DFT results

- Sn2CoCa [Cmcm, No. 63]: r²SCAN Co 3d orbital occupancy per atom 8.1, EF-referenced center of mass of the occupied Co 3d partial DOS -1.41 eV, Sn 5s orbital occupancy per atom 1.5, EF-referenced center of mass of the occupied Sn 5s partial DOS -7.57 eV, Sn 5p orbital occupancy per atom 3.1, EF-referenced center of mass of the occupied Sn 5p partial DOS -3.06 eV
- MgCeK2Te4 [P2/m, No. 10]: r2SCAN+rVV10 K 3p orbital occupancy per atom 6.0, potassium 3p band centre (filled states only, valence band top at zero) -13.55 eV, Ce 5d orbital occupancy per atom 2.1, Ce 4f orbital occupancy per atom 1.1, cerium 4f band centre (filled states only, valence band top at zero) -0.56 eV, Te 5s orbital occupancy per atom 1.8